Simulation summary

[r²SCAN+rVV10] I4KRbTl2 in P2/m, monoclinic: principal EFG component Vzz at the Rb site = -0.38 ×10²¹ V/m², EFG asymmetry parameter η at the Rb site = 0.94, magnitude of the Rb quadrupole coupling constant = 1.22 MHz, frequency of the uppermost Rb NQR line = 0.691 MHz, principal EFG component Vzz at the K site = -0.194 ×10²¹ V/m², EFG asymmetry parameter η at the K site = 0.66
[r2SCAN] SmCuTeS in Pbca: bulk elastic modulus = 71 GPa
[r²SCAN+rVV10] SnS in P3m1, +0.75% biaxial strain in the (0001) plane: E_strained − E_unstrained = 0.596 meV per atom, mean in-plane stress (negative in compression) = 0.472 GPa
[r²SCAN+U] CaVxSn1−xO3 (x = 0.375) in Pnma, orthorhombic, randomly substituted solid solution: atomic volume = 11.8 A^3/atom
[r2SCAN] CrFe2V3 in P4/mmm, tetragonal: density of states at the Fermi level = 0.62 per eV per atom
[HSE06] Ga2InTe2 in R3m, rhombohedral: density of electronic states g(E) within roughly 0.2 eV on either side of the Fermi level = 0.272 states/eV per atom
[r2SCAN] Bi2DyIO4 in P4/mmm, tetragonal, small electron polaron (remark: no self-trapped carrier was found): energy gain of the trapped state over the delocalized state = 0.00 eV
[PBEsol] TaV5C4, (100) film, about 12 Å thick (on the ordered crystal's own axes), with Nb for the outermost V: density of electronic states g(E) within roughly 0.2 eV on either side of the Fermi level = 0.608 states/eV per atom
[r2SCAN] potassium tetrasilicate wadeite: bulk elastic modulus = 101 GPa
[r²SCAN+SOC] Ta2MnFeIr2Zn2 in P-4m2: orbital magnetic moment of tantalum with spins along c = 0.000 μB, iron orbital moment m_orb for S ∥ a = 0.064 μB
[PBEsol] Zr6Ga2CN in Amm2, 2 + 2 superlattice: density of electronic states g(E) within roughly 0.4 eV on either side of the Fermi level = 0.643 states/eV per atom
[r²SCAN+U] AgMn3O8 in C2/m, monoclinic: atomic volume = 12.5 A^3/atom
[PBEsol] Ac2Cl2SeTe in P-3m1, trigonal: atomic volume = 28.2 A^3/atom
[r2SCAN] AlCuMg3PdY3 in P-6, hexagonal: elastic modulus c11 = 91.3 GPa, elastic modulus c12 = 41.6 GPa, elastic modulus c13 = 58.9 GPa, elastic modulus c33 = 84.7 GPa, elastic modulus c44 = 45.0 GPa
[r2SCAN] Ta2Nb6Mo in P-1: absorption cross section per particle volume (C_abs/V) for a small sphere immersed in water, 400 to 700 nm = 13 μm²/μm³, absorption cross section per particle volume (C_abs/V) for a small sphere immersed in water, 700 to 1350 nm = 4.6 μm²/μm³
[r2SCAN] LaMgAg4In2 in R-3m: interband part of Im ε(ω) at a photon energy of 0.5 eV = 85, interband part of Im ε(ω) at a photon energy of 0.75 eV = 57, interband part of Im ε(ω) at a photon energy of 1 eV = 28, interband part of Im ε(ω) at a photon energy of 1.25 eV = 29, interband part of Im ε(ω) at a photon energy of 1.5 eV = 20, interband part of Im ε(ω) at a photon energy of 2 eV = 13